Q: What does PBEsol give for rhombohedral nickel niobium oxide (NiNbO3) [#167]?
A: The enthalpy of formation is -1.8 eV/atom.

Q: What does HSE06 give for Ba3ZrNb2O9 [P-3m1]?
A: The enthalpy of formation is -3.1 eV/atom.